- Sc2ZnSnO6 (R3), +2% uniaxial strain along [0001], other dimensions held: r2SCAN (remark: without LO-TO splitting) top optical phonon 638 cm⁻¹
- HfTiPd14 (P4/mmm): r2SCAN interband ε2 (3 eV) 17, interband ε2 (5 eV) 6.1
- MgTi₅Rh₆ (Immm): r2SCAN unscreened plasma energy of free electrons 3.54 eV, least unscreened plasma energy over polarisations 2.93 eV, lowest plasmon 10.62 eV, sunlight absorbed by an opaque piece 45 %, daylight through a 10 nm film 27 %, width of hyperbolic range 0.00 eV
- NaScAt₄ (P2/m): r²SCAN+rVV10 theoretical least direct gap 1.50 eV, theoretical band gap with spin-orbit coupling 0.74 eV, theoretical least direct gap with spin-orbit coupling 0.74 eV
- TaNiTe₂ (Pmna): r²SCAN+rVV10 states at Fermi level with spin-orbit coupling 0.43 per eV per atom
- Tl₂Ni(SO₄)₂·6H₂O (P2₁/c): r²SCAN+U theoretical band gap 4.83 eV
- Mo₂CrSi₂ (P4/mbm): PBEsol bulk modulus 203 GPa
- HgGaTeI (P3m1): rVV10 shear modulus (Hill average) 12.24 GPa, Young's modulus (Hill average) 31.44 GPa, elastic constant C11 48.79 GPa, elastic constant C12 13.86 GPa, elastic constant C13 15.49 GPa, elastic constant C33 34.39 GPa
- Mo₂SiP (Pmn2₁): r2SCAN energy of formation -0.44 eV per atom
- Nb₅Mo (P4/mmm): PBEsol resistivity times mean free path, ρλ (in the basal plane) 4.834 10⁻¹⁶ Ω m², resistivity times mean free path, ρλ (along c) 6.252 10⁻¹⁶ Ω m², Poisson's ratio (Hill average) 0.396, longitudinal speed of sound in a polycrystal 5.294 km/s, transverse speed of sound in a polycrystal 2.198 km/s, elastic Debye temperature 287.5 K
- CuFeO (P4/nmm): r2SCAN shear modulus 60.3 GPa, Young's modulus 162 GPa, Poisson ratio 0.34, density 7.28 g/cm³, hydrostatic bulk modulus 173 GPa, universal anisotropy index 0.64
- Cu2O (Cmcm): r2SCAN electron Frohlich coupling 0.367, electron polaron binding 17 meV, hole Frohlich coupling 0.286, hole polaron binding 14 meV, mean longitudinal polar phonon 46 meV
- wurtzite GaN (P6₃mc), B_Ga–O_N: r2SCAN lowest energy found relative to the nearest pair (charge +1, 3.23 Å apart) 0.44 eV, lowest energy found relative to the nearest pair (charge +1, 3.73 Å apart) 0.47 eV, lowest energy found relative to the nearest pair (charge +1, 3.74 Å apart) 0.47 eV, lowest energy found relative to the nearest pair (charge +1, 4.54 Å apart) 0.50 eV
- Y₃Sc₂In₂N₇ (R3̄m): r2SCAN lowest optical phonon at the zone centre (negative if imaginary) 64.15 cm⁻¹, mean lattice thermal conductivity at 300 K 8.627 W/(m K), lattice thermal conductivity across the c axis at 300 K 9.554 W/(m K), lattice thermal conductivity along the c axis at 300 K 6.772 W/(m K), mean lattice thermal conductivity at 300 K with a single isotope of each element 8.631 W/(m K)
- Sc₃PdGa (Cmcm): r2SCAN net moment 0.00 μB per atom
- HfSnO₄ (Pmn2₁): r2SCAN volume 10.2 Å³ per atom
- amorphous Se₀.₅₃Ge₀.₃₉S₀.₀₈: r²SCAN+rVV10 (remark: a learned potential made the glass; this method failed its lab check; its conductivities tend to be low) Allen-Feldman thermal conductivity at 300 K 0.172 W/(m K), thermal diffusivity at 300 K 0.125 mm²/s
- Ti2Cr3Fe (R-3m): r2SCAN quadrupole coupling size (Cr) 9.03 MHz, highest NQR line (Cr) 4.53 MHz, field gradient Vzz (Fe) -4.25 ×10²¹ V/m², field gradient's asymmetry (Fe) 0.38
- Sc₂Ni₂Si (Immm), (001) plane strained biaxially by -2.25%: HSE06 (remark: without LO-TO splitting) top optical phonon 411 cm⁻¹
- PtNi₃ (R3̄m): PET-OMat-S (machine-learned potential) volume 12.3 Å³ per atom
- La₂MgRh₃Ge₄ (P4̄m2): r2SCAN elastic constant (C11) 170 GPa, elastic constant (C12) 76.9 GPa, elastic constant (C13) 95.1 GPa, elastic constant (C33) 165 GPa, elastic constant (C44) 54.9 GPa, elastic constant (C66) 23.0 GPa
- half-Heusler ThPtSn: r2SCAN mean on site force constant (Th) 177 N/m, mean on site force constant (Pt) 88 N/m, mean on site force constant (Sn) 110 N/m
- rutile GeO₂, F_O–F_O: r2SCAN binding energy (positive if they attract) (F_O(+1) + F_O(+1) → F_O–F_O(+2)) -0.25 eV
- SrMn₂Sb₂ (P3̄m1): r²SCAN+rVV10 volume 27.8 Å³ per atom